Computed values

r2SCAN meta-GGA predicts that the 189Os Mössbauer parameters of OsCuAgCl₆ (space group P3̄1c) has an osmium isomer shift δIS (rel. to Ir-189 source) of 1.49 mm/s.